Simulation summary

Task: estimate the r²SCAN result for TmCu₄Be in R3m, #160 (remark: 4f moments left out).
Answer: total magnetic moment 0.00 μB/formula unit

Task: estimate the r²SCAN result for Sc6SeS3 in P21/m.
Answer: total magnetic moment 0.66 μB/formula unit